Computed values

HfNbO4 (I41md)
functional: HSE06
calculated smallest valence-to-conduction band separation at the same k-point: 1.53 eV
calculated E$_{g}$^SOC: 1.52 eV

Li$_{3}$Rh$_{3}$GeO$_{8}$ (R$\bar{3}$m)
functional: HSE06
calculated smallest valence-to-conduction band separation at the same k-point: 3.26 eV
calculated E$_{g}$^SOC: 3.26 eV

indium niobium fluoride InNbF$_{6}$ (R$\bar{3}$)
functional: GW (G0W0 from r²SCAN)
calculated smallest valence-to-conduction band separation at the same k-point: 6.11 eV
Z(VBM): 0.81
spectral weight of the quasiparticle peak at the CBM: 0.78
calculated E$_{g}$^SOC: 6.08 eV
calculated smallest same-k valence-to-conduction gap with SOC: 6.08 eV

Rb2Cu2TiS4 (P42/mcm), on the r2SCAN structure
functional: CAM-B3LYP
calculated smallest valence-to-conduction band separation at the same k-point: 5.85 eV

C$_{3}$H$_{3}$MnNaO$_{6}$ (P2$_{1}$3)
functional: HSE06
calculated smallest valence-to-conduction band separation at the same k-point: 5.03 eV

Sr2ZnPoO6 (C2/m)
functional: HSE06
calculated smallest valence-to-conduction band separation at the same k-point: 1.62 eV
calculated E$_{g}$^SOC: 1.64 eV
calculated smallest same-k valence-to-conduction gap with SOC: 1.64 eV